{"formula": "film of Bi2Se3 (0001) (R-3m) on ThO2 (111) (Fm-3m)", "xc": "r²SCAN+rVV10", "work of separation W_sep [J/m²]": 0.431, "shortest interatomic distance across the interface [Å]": 3.42, "interface dipole [eV]": -0.251}
{"formula": "F-43m InAs(110) on I-42d ZnSnSb2(110)", "xc": "r²SCAN+rVV10 with HSE06 band edges", "remark": "not checked against measurements", "valence band offset (InAs relative to ZnSnSb2) [eV]": -0.59, "conduction band offset (InAs relative to ZnSnSb2) [eV]": -0.66}
{"formula": "tetragonal Al4 Hf4 Ir4 Mn2 Ni1 Pt1", "sg": "I-42m", "xc": "hybrid DFT (HSE06)", "calculated energy band gap [eV]": 0.00}
{"formula": "hexagonal Al3 Ca1 Cu2", "sg": "P6/mmm", "xc": "DFT (r2SCAN)", "incompressibility [GPa]": 89}
{"formula": "triclinic Mn1 O4 V2", "sg": "P1", "xc": "r²SCAN+U", "first-neighbor distance r(V–O) [Å]": 1.91, "first-neighbor distance r(Mn–O) [Å]": 2.00}
{"formula": "monoclinic Ba2 Cu3 Na1 S5", "sg": "C2/m", "xc": "SCAN", "calculated E_g^dir [eV]": 0.98}
{"formula": "Er2Pd2In", "sg": "P4/mbm", "xc": "DFT (r2SCAN)", "CIELAB lightness L*": 76, "a* coordinate in CIELAB color space": 3, "CIE b*": 1, "chroma in the CIE L*a*b* colour space": 3}
{"formula": "trigonal O2 Se1 Sr2 Te1 Zn2", "sg": "P3m1", "xc": "DFT (r2SCAN)", "remark": "signs depend on the cell's orientation", "piezoelectric strain coefficient d15 [pC/N]": -13.9, "piezoelectric strain coefficient d22 [pC/N]": 1.0, "piezoelectric strain coefficient d31 [pC/N]": -2.6, "piezoelectric strain coefficient d33 [pC/N]": 3.1}
{"formula": "cubic Ag1 Gd1 In1 Y1", "sg": "F-43m", "xc": "DFT (r2SCAN)", "per-atom electron population of the occupied Gd(5d) states": 2.2, "centroid of the occupied Gd 5d PDOS (E_F = 0) [eV]": -1.81, "per-atom electron population of the occupied Gd(4f) states": 7.0, "centroid of the occupied Gd 4f PDOS (E_F = 0) [eV]": -5.71, "per-atom electron population of the occupied Y(4d) states": 2.0, "centroid of the occupied Y 4d PDOS (E_F = 0) [eV]": -1.79}
{"formula": "orthorhombic Ag1 Bi1 O3", "sg": "Cmmm", "xc": "DFT (r2SCAN)", "first-neighbor distance r(Ag–O) [Å]": 2.02, "first-neighbor distance r(Bi–O) [Å]": 2.22}
{"formula": "orthorhombic ordered Sb2Se1.5S1.5", "sg": "Pmc2_1", "xc": "r²SCAN+rVV10", "atomic volume [Å³ per atom]": 25.9}
{"formula": "Hf3ZrN2Te2", "sg": "P3m1", "xc": "MACE-MPA-0 (machine-learned potential)", "elastic constant C44 [GPa]": 95.63, "ν (Hill average)": 0.300, "polycrystalline longitudinal elastic wave velocity v_l [km/s]": 4.896, "transverse elastic wave velocity in the polycrystal [km/s]": 2.615, "Θ_D (elastic) [K]": 335.7}
{"formula": "cubic Ir1 Ni1 V6", "sg": "Pm-3", "xc": "DFT (r2SCAN)", "V-site V_zz [×10²¹ V/m²]": -2.76, "V-site field-gradient asymmetry parameter": 0.79, "modulus of the vanadium nuclear quadrupole coupling e²Qq/h [MHz]": 3.48, "highest ν_NQR(V) [MHz]": 0.695, "Ni-site V_zz [×10²¹ V/m²]": 0.00, "Ir-site V_zz [×10²¹ V/m²]": 0.00}
{"formula": "tetragonal Am1 Li2 O4 Si1", "sg": "I-42m", "xc": "DFT (r2SCAN)", "energy above hull (E_hull) [meV/atom]": 10, "cohesive energy E_c [eV atom⁻¹]": 5.44, "crystal density [g cm⁻³]": 6.46, "E_form (SOC) [eV atom⁻¹]": -2.736}
{"formula": "film of K3AuO (110) (Pm-3m) on MgB7 (011) (Imma)", "xc": "r²SCAN+rVV10", "work of separation W_sep [J/m²]": 1.20, "shortest interatomic distance across the interface [Å]": 1.92, "interface dipole [eV]": -3.79}
{"formula": "orthorhombic Cu1 Ga1 Nb1", "sg": "Amm2", "xc": "DFT (r2SCAN)", "per-atom electron population of the occupied Ga(4p) states": 2.4, "centroid of the occupied Ga 4p PDOS (E_F = 0) [eV]": -3.85}
{"formula": "GdTixSc1−xO3 (x = 0.125)", "sg": "Pnma", "case": "random alloy", "xc": "r²SCAN+U", "mean abs. μ_spin in Gd spheres [μ_B]": 6.85, "mean abs. μ_spin in Ti spheres [μ_B]": 0.67}
{"formula": "monoclinic Bi2 Hg1 Sn2", "sg": "C2/m", "xc": "r²SCAN+rVV10", "E_f [eV atom⁻¹]": 0.09}
{"formula": "monoclinic Ag1 Br6 Pu1", "sg": "C2/m", "xc": "r²SCAN+rVV10", "mean net atomic charge of Ag from Bader analysis [e]": 0.66, "mean net atomic charge of Pu from Bader analysis [e]": 2.03, "mean net atomic charge of Br from Bader analysis [e]": -0.45}
{"formula": "tetragonal Cr1 O7 Sb1 Sr3", "sg": "I4mm", "xc": "r²SCAN+U", "energy separation to the next valence band of the same spin [eV]": 0.31}
{"formula": "triclinic C26H38Ge2N4", "sg": "P-1", "xc": "r²SCAN+rVV10", "average electron effective mass [m_e]": 2.10}
{"formula": "NiOBr", "sg": "P4/nmm", "xc": "r²SCAN+U+rVV10", "width of the hyperbolic frequency range [eV]": 3.17, "average interband contribution to Im(ε) in the 800–2500 nm range": 3.0}
{"formula": "orthorhombic Mg1 O4 Se1", "sg": "Cmcm", "case": "point defect N_O, site 8g at 0.25 0.47 0.25", "xc": "r²SCAN with HSE06 band edges", "remark": "further charges may be stable", "(-/0) charge transition level above the VBM [eV]": 2.92, "(-/0) charge transition level below the CBM [eV]": 2.43}
{"formula": "tetragonal Rh1 V1 Zn1", "sg": "P4/nmm", "case": "-3% biaxial strain in the (001) plane", "xc": "PET-OMAD-S (machine-learned potential)", "lowest zone-center optical phonon frequency (negative if imaginary) [1/cm]": 96.51}